Calculated properties

Compound & Symmetry & Case & Functional & Remark & Result \\
\hline
hexagonal La2O3 & P-3m1 & Zr on La's site next to a vacancy of La & PBE0 & the host may rearrange around Zr_La–v_La(+1); the host may rearrange around v_La(0) & pair binding energy (Zr$_{\mathrm{La}}$ (q = +1) + Vac$_{\mathrm{La}}$ (q = 0) → (Zr$_{\mathrm{La}}$-Vac$_{\mathrm{La}}$) (q = +1), positive means attraction) 0.64 eV \\
Hf$_{5}$ZnSb$_{3}$ & P6$_{3}$/mcm & - & r²SCAN & - & B$_{0}$ 129 GPa \\
Ca$_{2}$MgIn$_{5}$ & I4/mmm & - & r²SCAN & - & unscreened free-electron (Drude) plasma energy 6.06 eV; smallest principal Drude plasma energy ħω_p 5.69 eV; energy of the lowest plasmon mode 11.48 eV; −ε$_{1}$/ε$_{2}$ at 633 nm 1.6; opaque-surface solar absorptance α$_{sol}$ 19 %; luminous transmittance T$_{lum}$ for a 10 nm thin film 23 % \\
MgNi$_{2}$IrB & P4/mmm & - & r²SCAN & - & number of electrons in occupied 3d states per Ni atom 8.9; mean energy of the filled nickel 3d states measured from the Fermi level -1.86 eV; number of electrons in occupied 5d states per Ir atom 8.2; mean energy of the filled iridium 5d states measured from the Fermi level -3.15 eV; number of electrons in occupied 2p states per B atom 2.8; mean energy of the filled boron 2p states measured from the Fermi level -4.96 eV \\
LiNaNb$_{2}$S$_{6}$ & Pmm2 & - & PBEsol & - & lowest q = 0 optical phonon frequency ν$_{opt}$ (minus sign if imaginary) -89.36 1/cm \\
PbS (lead sulphide) & Cmcm & external pressure of 6 GPa & mBJ & doubtful & imaginary part of the refractive index at 589 nm 0.344 \\
cesium magnesium bromide & No. 194 & (10-10) surface plane, CsBr termination above 2 Br & r²SCAN+rVV10 & - & change in distance of the outermost Br atoms from the slab midplane on relaxation 0.01 angstrom; change in distance of the outermost Cs atoms from the slab midplane on relaxation -0.26 angstrom \\
CaCuScTe$_{3}$ & Pnma & - & r²SCAN+rVV10 & - & number of electrons in occupied 3d states per Cu atom 9.8; VBM-referenced center of mass of the occupied Cu 3d partial DOS -2.68 eV; number of electrons in occupied 3d states per Sc atom 1.7; VBM-referenced center of mass of the occupied Sc 3d partial DOS -2.75 eV; number of electrons in occupied 5s states per Te atom 1.8; VBM-referenced center of mass of the occupied Te 5s partial DOS -11.48 eV \\
W$_{4}$Mo & I4/m & - & r²SCAN & - & shear modulus G 153 GPa; Young modulus 395 GPa \\
ZrPdCu$_{2}$ & Cmcm & - & r²SCAN & - & mean atomic volume 15 Å³ per atom \\
AsSeS & C2/m & - & r²SCAN+D4 & - & ΔE$_{f}$ 0.0 eV atom⁻¹ \\
Ni2AlB2 & Cmmm & - & MACE-MPA-0 (machine-learned potential) & - & Voigt–Reuss–Hill shear modulus 62.60 GPa; Hill-averaged Young's modulus 169.2 GPa; isotropic Poisson ratio (VRH) 0.351; speed of sound (longitudinal, polycrystalline) 6.776 km s⁻¹; transverse elastic wave velocity in the polycrystal 3.244 km s⁻¹; Debye temperature from elastic constants 517.1 K \\
NbTaAl & Imma & in the unit cell of NbWAl & PBEsol & - & lowest q = 0 optical phonon frequency ν$_{opt}$ (minus sign if imaginary) 40.26 1/cm \\
ZnBeO$_{2}$ & I$\bar{4}$2d & - & GW (G0W0 from r²SCAN) & - & calculated smallest direct gap 5.48 eV; spectral weight of the quasiparticle peak at the VBM 0.79; QP weight at the CBM 0.84; calculated energy gap including spin-orbit interaction 5.48 eV; calculated smallest same-k valence-to-conduction gap with SOC 5.48 eV \\
CsRbNaAs & P$\bar{3}$m1 & - & HSE06 & - & calculated VBM–CBM gap 0.9 eV \\
amorphous Hf91Sc9 oxynitride with 7% N & - & - & r²SCAN+rVV10 & a learned potential made the glass & harmonic vibrational heat capacity per unit mass at 500 K 0.327 J/g·K; harmonic vibrational heat capacity per unit mass at 600 K 0.338 J/g·K \\
Al3 Pd2 U1 & P6/mmm & - & r²SCAN & - & net magnetization 0.0 μB per atom \\
RuB2-type osmium diboride & - & - & r²SCAN & - & vibrational free energy at 50 K 87 meV per atom; vibrational free energy at 100 K 86 meV per atom; vibrational free energy at 200 K 79 meV per atom; vibrational free energy at 298 K 67 meV per atom; vibrational free energy at 600 K -3 meV per atom; vibrational free energy at 1000 K -147 meV per atom \\
HfTiAu$_{2}$ & C2/m & under uniaxial strain of +1.2% in the [100] direction & PBEsol+DMFT & - & largest screened d-shell local moment in the paramagnetic phase 0.912 μ_B; maximum equal-time d-shell moment 1.825 μ_B; quasi-particle mass in units of the bare band mass 1.805 \\
sodium yttrium pyrophosphate & No. 4 & - & r²SCAN & - & second-order elastic constant C$_{44}$ 14.7 GPa; second-order elastic constant C$_{55}$ 20.6 GPa; second-order elastic constant C$_{66}$ 47.3 GPa; second-order elastic constant C$_{15}$ -10.3 GPa; second-order elastic constant C$_{25}$ -4.4 GPa; second-order elastic constant C$_{35}$ -14.2 GPa \\
Fr$_{2}$Zn$_{3}$I$_{8}$ & Cm & - & r²SCAN+rVV10 & - & E$_{hull}$ 1 meV per atom; ρ$_{calc}$ 5.19 g/cc; formation energy with SOC -1.013 eV atom⁻¹ \\
LaZnGa$_{3}$ & I$\bar{4}$m2 & +5.4% shear, axes [100] and [001] & AM05 & - & density of states N(E) averaged over approximately E$_{F}$ ± 0.2 eV 0.264 states/eV per atom \\
MgHg2Se2S & Cmc21 & - & r²SCAN+rVV10 & - & ρ$_{calc}$ 6.38 g/cc; formation energy with respect to competing phases 85 meV per atom; atomization energy per atom 2.61 eV atom⁻¹ \\
C$_{3}$H$_{3}$InO$_{6}$ (indium(III) formate) & P6$_{3}$ & O-site N (N$_{\mathrm{O}}$), 6c (0.02, 0.58, 0.76) & r²SCAN+rVV10 with HSE06 band edges & - & ZPL energy for electron capture by the 0 charge state 3.44 eV; relaxation energy E$_{rel}$ (electron capture, initial charge 0) 2.69 eV \\